Calculated properties

formula	space group	case	functional	result
MgCdGe2As4	I-4, #82	neutral missing magnesium atom, Mg-rich	r2SCAN+rVV10	formation energy without structural relaxation 3.77 eV; net moment change 0.0 Bohr magnetons
ZnNiF4	C2/c, #15	-	r2SCAN+U	mean Ni spin magnetic moment including the spin polarization it induces 2 Bohr magnetons
MgAuIn	P-62m, #189	-	r2SCAN meta-GGA	density ρ 9.24 g/cm3; energy relative to competing phases 49 meV atom⁻¹; cohesive energy of the solid 2.92 eV per atom; DOS at EF 0.29 per eV per atom
Ca(001) on Sc2O3(110) (bixbyite structure)	-	-	r2SCAN+rVV10	vertical distance across the interface 1.74 angstrom
RuSb in contact with GaN(10-10)	-	-	r2SCAN meta-GGA	specific interface energy γi 1.82 J m⁻²
Ca2YCu	Cmcm	start: r²SCAN	G0W0 from r2SCAN	inelastic lifetime τ of 2 eV electrons in the G0W0 approximation 2.7 fs; electron IMFP at 2 eV (G0W0) 0.8 nm; quasihole lifetime at 2 eV from one-shot GW 2.3 fs; hole IMFP at 2 eV (G0W0) 1.1 nm; electron IMFP at 5 eV (G0W0) 0.2 nm
K2Co3(SO4)3(OH)2·2H2O	Cmc21, #36	-	r2SCAN+U	E_form -1.56 eV per atom
Hg2SnSiP4	I-4	(110) surface, ending in P over HgSn, from the bulk band edges	HSE06 hybrid DFT	VBM depth below vacuum 5.41 eV